Compound	Symmetry	Case	Method	Néel temperature TN from a fit to HSE06 energies of magnetic orderings [K]
MgOs2O6	P42/mnm	transition: Néel	HSE06 fit to orders, Monte Carlo	846